Simulation summary

r2SCAN predicts that Ru2Rh5Pt2 (P-1) has a free-carrier plasma energy without interband screening of 6.07 eV, a smallest principal value of unscreened ħω_p of 5.79 eV, a lowest bulk plasmon energy of 9.00 eV, a plasmonic quality factor −ε_1/ε_2 at 633 nm of 1.0, an absorptance averaged over the solar spectrum in the opaque limit of 17 % and a visible transmittance T_vis at a film thickness of 10 nm of 9 %.
PBEsol gives Sc3SiS2 (Immm) (+1% biaxial strain in the (001) plane) an average volume per atom of 18.2 Å^3/atom.
r2SCAN predicts that Cu6OF11 (P1) has a stiffness matrix element C44 of 13.2 GPa, a stiffness matrix element C55 of 26.7 GPa, a stiffness matrix element C66 of 38.7 GPa, a stiffness matrix element C14 of 0.0 GPa, a stiffness matrix element C15 of -8.8 GPa and a stiffness matrix element C16 of -10.2 GPa.
r2SCAN gives Sr3Mg2 (P4/mbm) a Fermi-level DOS projected onto Sr 4d orbitals (per eV per Sr atom) of 1.03.
PET-OMAD-S (machine-learned potential) gives CaP2 (P21/m) a ΔH_f of -0.80 eV per atom.
r2SCAN predicts that SrLaIn6 (P4/mmm) has a La quadrupolar coupling constant C_Q (absolute value) of 3.70 MHz and a highest nuclear quadrupole resonance frequency of lanthanum of 0.793 MHz.
r2SCAN+rVV10 predicts that Sr4Pt3Bi8 (P-4m2) has a volume-normalized absorption cross section of a small nanosphere in water (400–700 nm) of 32 μm²/μm³ and a volume-normalized absorption cross section of a small nanosphere in water (700–1350 nm) of 5.4 μm²/μm³.
r2SCAN+rVV10 and r2SCAN predicts that MoS2 (P-6m2) has a Frohlich coupling strength for holes of 0.011, a binding energy E_pol of a hole polaron of 0.56 meV, a h⁺ polaron eff. mass of 1.0 m_0 and an effective LO phonon energy ħω_LO of 49 meV.
r2SCAN predicts that BaIr2 (P6/mmm) has an imaginary part of the interband dielectric function at 3 eV of 12 and an imaginary part of the interband dielectric function at 5 eV of 7.5.
r2SCAN predicts that Ti3Ga2Al (Cmmm) has a bare plasma frequency ω_pl of 4.86 eV, a root-mean-square Fermi velocity of 4.74 ×10⁵ m/s, a ρ_0λ product of 10.2 ×10⁻¹⁶ Ω m², a minimum plasma frequency of 4.35 eV, a ħω_p (max) of 5.14 eV and a ρλ along the most favorable axis of 9.37 ×10⁻¹⁶ Ω m².
r2SCAN gives RhPt3 (Pm-3m) a minimum optical phonon frequency ω_min at the Γ point (imaginary modes negative) of 126.2 cm^-1.
HSE06 predicts that ScCrO3 (P213) has a computed E_g (direct) of 4.48 eV.